First-principles data

formula & space group & case & functional & remark & surface energy [J/m²] \\
\hline
ZnAl2SiN4 & Pmc21 & (010) surface & r2SCAN meta-GGA & may be polar & 2.7 \\
Mg5TeSe3S & P21 & (10-3) surface & r2SCAN meta-GGA & - & 0.5 \\
ordered K$_{2}$Te$_{1.5}$S$_{1.5}$(010) slab & #1 & - & r2SCAN+rVV10 & - & 0.3 \\
cubic SnBaO$_{3}$(210) slab & #221 & - & r2SCAN+rVV10 & - & 1.7 \\
Sn$_{2}$ZrSe$_{4}$(210) slab & #55 & - & r2SCAN+rVV10 & - & 0.2 \\
Zn3S2Se & P3m1 & (11-20) surface, 3.9 Å film & TPSS & doubtful: it includes the strain energy of another functional's geometry & 0.3 \\
HgC$_{2}$N$_{2}$(101) slab & #122 & - & r2SCAN+rVV10 & - & 0.2 \\
V$_{5}$Nb$_{3}$(010) slab & #65 & 11.1 Å film & PET-OMat-S (machine-learned potential) & - & 2.1 \\
AlInCaS$_{4}$(110) slab & #63 & InAl-terminated, with S beneath & r2SCAN meta-GGA & - & 0.5 \\
caesium magnesium bromide(2 1 1) surface & Pm-3m & - & r2SCAN meta-GGA & - & 0.2 \\
CsAu2Cd2 & I4/mmm & (110) surface & r2SCAN+rVV10 & - & 0.6 \\
NdYB2N4 & C2 & (20-3) surface & r2SCAN meta-GGA & - & 1.5 \\
BiSnLa(021) slab & #63 & - & r2SCAN+rVV10 & - & 0.9 \\
YbSr$_{3}$O$_{4}$(310) slab & #221 & - & r2SCAN meta-GGA & perhaps lowered by a distortion & 0.8 \\
D022 Ni$_{3}$W(100) slab & - & 8.9 Å film & HISS+SOC & doubtful: it includes the strain energy of another functional's geometry & 3.0 \\
Al$_{3}$Mn$_{4}$Ti$_{2}$(10$\bar{1}$2) slab & #164 & - & r2SCAN meta-GGA & - & 1.9 \\
Cu2B2Te3S & C2 & (210) surface & r2SCAN meta-GGA & - & 0.4 \\
ZrIr3B4 & P63/m & (0001) surface, ending in half a plane of B over ZrIr3B3 & r2SCAN meta-GGA & - & 2.3 \\